DFT results

We ran r2SCAN+rVV10 on Be$_{2}$Br$_{6}$HgRb$_{2}$ (P$\bar{1}$, #2) and found that its mean atomic volume is 32 Å3/atom.